Simulation summary

We ran GGA-PBEsol on Ta2W3Ru4 (space group P-3m1) and found that its lowest ω_opt(Γ) (< 0 if imaginary) is 55.84 cm-1.